Calculated properties

Task: estimate the r2SCAN result for Ge2Sb2TaTi (P4mm).
Answer: number of electrons in occupied 4p states per Ge atom 2.8, occupied Ge 4p band center relative to the Fermi level -3.92 eV, number of electrons in occupied 5s states per Sb atom 1.6, occupied Sb 5s band center relative to the Fermi level -9.61 eV, number of electrons in occupied 5p states per Sb atom 3.4 and occupied Sb 5p band center relative to the Fermi level -3.39 eV

Task: estimate the r2SCAN result for rock salt cadmium sulfide.
Answer: number of electrons in occupied 4d states per Cd atom 10, centroid of the occupied Cd 4d PDOS (E_VBM = 0) -7.87 eV, number of electrons in occupied 3p states per S atom 5.2 and centroid of the occupied S 3p PDOS (E_VBM = 0) -2.18 eV

Q: What does r²SCAN+rVV10 give for C13H9Fe2NO6S (P-1)?
A: The number of electrons in occupied 2p states per C atom is 2.5, the centroid of the occupied C 2p PDOS (E_VBM = 0) is -5.77 eV, the number of electrons in occupied 2p states per O atom is 4.4, the centroid of the occupied O 2p PDOS (E_VBM = 0) is -6.40 eV, the number of electrons in occupied 3p states per S atom is 4.2 and the centroid of the occupied S 3p PDOS (E_VBM = 0) is -3.25 eV.

Q: What does r²SCAN+rVV10 give for F2GeO (Pnna)?
A: The number of electrons in occupied 2p states per F atom is 5.5 and the centroid of the occupied F 2p PDOS (E_VBM = 0) is -2.45 eV.

Q: What does r2SCAN give for AsBaCu2Sb (P4/nmm)?
A: The number of electrons in occupied 5p states per Sb atom is 4.4, the occupied Sb 5p band center relative to the Fermi level is -2.66 eV, the number of electrons in occupied 4s states per As atom is 1.8, the occupied As 4s band center relative to the Fermi level is -10.83 eV, the number of electrons in occupied 4p states per As atom is 4.0 and the occupied As 4p band center relative to the Fermi level is -3.12 eV.

Q: What does r²SCAN+rVV10 give for Mn2PS6 (P-31m)?
A: The number of electrons in occupied 3d states per Mn atom is 5.4, the centroid of the occupied Mn 3d PDOS (E_VBM = 0) is -3.72 eV, the number of electrons in occupied 3p states per P atom is 2.8, the number of electrons in occupied 3p states per S atom is 4.5 and the centroid of the occupied S 3p PDOS (E_VBM = 0) is -3.78 eV.

Task: estimate the r²SCAN+rVV10 result for C24H16FeN10Se2 (P-1).
Answer: number of electrons in occupied 3d states per Fe atom 6.5, centroid of the occupied Fe 3d PDOS (E_VBM = 0) -1.18 eV, number of electrons in occupied 2p states per C atom 2.5, centroid of the occupied C 2p PDOS (E_VBM = 0) -6.03 eV, number of electrons in occupied 2p states per N atom 3.1 and centroid of the occupied N 2p PDOS (E_VBM = 0) -5.83 eV

Q: What does r2SCAN give for ZnSiAs2 (R3m)?
A: The number of electrons in occupied 3d states per Zn atom is 10, the occupied Zn 3d band center relative to the Fermi level is -7.30 eV, the number of electrons in occupied 3p states per Si atom is 2.4, the number of electrons in occupied 4s states per As atom is 1.7, the occupied As 4s band center relative to the Fermi level is -11.53 eV and the number of electrons in occupied 4p states per As atom is 4.0.

Task: estimate the r2SCAN result for Al8Cu4Mg (I4/mmm).
Answer: number of electrons in occupied 3d states per Cu atom 9.7, occupied Cu 3d band center relative to the Fermi level -4.40 eV, number of electrons in occupied 3p states per Al atom 2.5 and occupied Al 3p band center relative to the Fermi level -4.44 eV

Task: estimate the r2SCAN result for LiPd2Sn4Yb (Amm2).
Answer: number of electrons in occupied 5d states per Yb atom 1.9, occupied Yb 5d band center relative to the Fermi level -3.96 eV, number of electrons in occupied 4f states per Yb atom 13.8, occupied Yb 4f band center relative to the Fermi level -0.34 eV, number of electrons in occupied 4d states per Pd atom 9.3 and occupied Pd 4d band center relative to the Fermi level -3.64 eV

Task: estimate the r2SCAN result for LuNi5 (P6/mmm).
Answer: number of electrons in occupied 5d states per Lu atom 2.3, occupied Lu 5d band center relative to the Fermi level -2.97 eV, number of electrons in occupied 4f states per Lu atom 14, occupied Lu 4f band center relative to the Fermi level -4.51 eV, number of electrons in occupied 3d states per Ni atom 8.8 and occupied Ni 3d band center relative to the Fermi level -2.03 eV

Q: What does r2SCAN give for FeIn5La (P4/mmm)?
A: The number of electrons in occupied 5s states per In atom is 1.1, the occupied In 5s band center relative to the Fermi level is -5.44 eV, the number of electrons in occupied 5p states per In atom is 1.9 and the occupied In 5p band center relative to the Fermi level is -2.86 eV.

Task: estimate the r2SCAN result for CoFe3 (P4/nmm).
Answer: number of electrons in occupied 3d states per Fe atom 6.7, occupied Fe 3d band center relative to the Fermi level -2.67 eV, number of electrons in occupied 3d states per Co atom 7.8 and occupied Co 3d band center relative to the Fermi level -2.69 eV

Task: estimate the r2SCAN result for BaFeGa3 (Pm-3m).
Answer: number of electrons in occupied 5p states per Ba atom 5.9, occupied Ba 5p band center relative to the Fermi level -13.74 eV, number of electrons in occupied 3d states per Fe atom 6.9, occupied Fe 3d band center relative to the Fermi level -2.68 eV, number of electrons in occupied 4s states per Ga atom 1.4 and occupied Ga 4s band center relative to the Fermi level -6.29 eV

Q: What does r2SCAN give for Fe2LaP2 (I4/mmm)?
A: The number of electrons in occupied 5d states per La atom is 2.2, the number of electrons in occupied 4f states per La atom is 0.2, the occupied La 4f band center relative to the Fermi level is -2.13 eV, the number of electrons in occupied 3d states per Fe atom is 6.8, the occupied Fe 3d band center relative to the Fermi level is -2.87 eV and the number of electrons in occupied 3p states per P atom is 3.8.

Q: What does r²SCAN+rVV10 give for ordered HgTe0.5Se0.5 (I-42d)?
A: The number of electrons in occupied 4p states per Se atom is 4.9 and the occupied Se 4p band center relative to the Fermi level is -2.79 eV.

Task: estimate the r²SCAN+U+rVV10 result for CuI8Mn3 (C2/m).
Answer: number of electrons in occupied 3d states per Cu atom 9.6, occupied Cu 3d band center relative to the Fermi level -2.25 eV, number of electrons in occupied 3d states per Mn atom 5.2, occupied Mn 3d band center relative to the Fermi level -4.08 eV, number of electrons in occupied 5p states per I atom 5.5 and occupied I 5p band center relative to the Fermi level -2.25 eV

Task: estimate the r²SCAN+rVV10 result for AlRbTe2 (I4/mcm).
Answer: number of electrons in occupied 4p states per Rb atom 6.0, centroid of the occupied Rb 4p PDOS (E_VBM = 0) -10.99 eV, number of electrons in occupied 3p states per Al atom 1.8, number of electrons in occupied 5s states per Te atom 1.7, centroid of the occupied Te 5s PDOS (E_VBM = 0) -10.19 eV and number of electrons in occupied 5p states per Te atom 4.7

Q: What does r²SCAN+rVV10 give for Sr2IrSbN (P4/mmm)?
A: The number of electrons in occupied 5d states per Ir atom is 7.7, the occupied Ir 5d band center relative to the Fermi level is -2.48 eV, the number of electrons in occupied 5s states per Sb atom is 1.8, the occupied Sb 5s band center relative to the Fermi level is -8.77 eV, the number of electrons in occupied 5p states per Sb atom is 4.5 and the occupied Sb 5p band center relative to the Fermi level is -1.83 eV.

Q: What does r2SCAN give for O3SnTl2 (Pnma)?
A: The number of electrons in occupied 6s states per Tl atom is 1.6, the centroid of the occupied Tl 6s PDOS (E_VBM = 0) is -3.76 eV, the number of electrons in occupied 6p states per Tl atom is 0.9, the centroid of the occupied Tl 6p PDOS (E_VBM = 0) is -3.23 eV, the number of electrons in occupied 5s states per Sn atom is 0.7 and the centroid of the occupied Sn 5s PDOS (E_VBM = 0) is -6.95 eV.

Task: estimate the r2SCAN result for La6N5S (C2/m).
Answer: number of electrons in occupied 5d states per La atom 1.5, occupied La 5d band center relative to the Fermi level -2.59 eV, number of electrons in occupied 4f states per La atom 0.2, occupied La 4f band center relative to the Fermi level -2.24 eV, number of electrons in occupied 2p states per N atom 4.0 and occupied N 2p band center relative to the Fermi level -2.33 eV

Task: estimate the r2SCAN result for ErGa (Cmcm).
Answer: number of electrons in occupied 5d states per Er atom 1.9, occupied Er 5d band center relative to the Fermi level -1.73 eV, number of electrons in occupied 4s states per Ga atom 1.1, occupied Ga 4s band center relative to the Fermi level -6.29 eV, number of electrons in occupied 4p states per Ga atom 2.4 and occupied Ga 4p band center relative to the Fermi level -1.97 eV

Task: estimate the r2SCAN result for silicon nitride imide (Cmc21).
Answer: number of electrons in occupied 3p states per Si atom 1.1, centroid of the occupied Si 3p PDOS (E_VBM = 0) -4.68 eV, number of electrons in occupied 2p states per N atom 4.6, centroid of the occupied N 2p PDOS (E_VBM = 0) -3.44 eV, number of electrons in occupied 1s states per H atom 0.4 and centroid of the occupied H 1s PDOS (E_VBM = 0) -5.75 eV

Task: estimate the r²SCAN+U result for BaDyFe4O7 (P1).
Answer: number of electrons in occupied 5p states per Ba atom 5.9, centroid of the occupied Ba 5p PDOS (E_VBM = 0) -12.82 eV, number of electrons in occupied 5d states per Dy atom 1.2, centroid of the occupied Dy 5d PDOS (E_VBM = 0) -4.49 eV, number of electrons in occupied 3d states per Fe atom 6.1 and centroid of the occupied Fe 3d PDOS (E_VBM = 0) -4.43 eV